First-principles data

| Compound | Space group | System | Method | Remark | Result | measured |
|---|---|---|---|---|---|---|
| CaYAlO4 | I4mm | - | TASK | - | computed Eg,dir^TASK − Eg,fund^TASK 0.59 eV | - |
| TiAgAl | I4mm | on the lattice of TiCuAl | PBEsol | - | intrinsic resistivity at 300 K 12.2 μΩ-cm | - |
| ZnBe3Se4 | P-43m, no. 215 | - | r2SCAN | - | mass per unit volume 4.57 g/cm³; signed distance to the hull of all other phases (positive above) 25 meV per atom; cohesive energy (E_coh) 3.76 eV per atom | - |
| HfRuPdSi2 | I-4m2, no. 119 | same cell size and shape as HfRuNiSi2 | PBEsol | - | ρ0λ along c 8.017 10⁻¹⁶ Ω m² | - |
| TaVP | I4/mmm, no. 139 | - | PBEsol | - | magnetic moment per atom 0.00 μB/atom | - |
| CsCo2(PO4)2 | I-4, no. 82 | - | r2SCAN | - | max. atomic moment 2.68 μB; net magnetization 0.00 T; min(E_non-FM) − EFM -7 meV per magnetic atom | - |
| Ti2O2N | P-3m1, no. 164 | - | r2SCAN+rVV10 | the magnetic order is undecided | max. atomic moment 0.18 μB; net magnetization 0.13 T; absolute value of the spin polarization at EF 10 %; min(E_non-FM) − EFM 0.0 meV per magnetic atom | - |
| strontium disulfide | I4/mcm, no. 140 | - | Boltzmann equation in PBEsol | - | directionally averaged lattice thermal conductivity κl at 300 K from the phonon BTE with PBEsol force constants 4.07 W m-1 K-1 | - |
| sellaite (magnesium fluoride) | - | ε_[001] = -2%, uniaxial | PBEsol | - | harmonic average of the effective mass of holes over crystal directions 2.918 m_0; E_strained − E_unstrained 2.789 meV per atom; uniaxial stress (tension positive) -3.354 GPa | - |
| hexagonal hafnium diboride | - | - | PBEsol | doubtful | intrinsic resistivity at 300 K 4.7 μΩ-cm | resistivity = 9 μΩ cm (hexagonal) |
| InGaSe2 | - | two-dimensional structure | PBE+D3(BJ) | doubtful: it includes the strain energy of another functional's geometry | ΔE_mix vs. isostructural 2D InSe and 2D GaSe 5.932 meV per atom | - |
| La2MgZrO6 | P21/m | - | r2SCAN | - | static dielectric constant κ 27.8 | - |